- Ru (No. 166): GFN1-xTB (tight binding) frequency of the lowest Γ-point optical mode (negative values denote imaginary frequencies) 105.0 cm⁻¹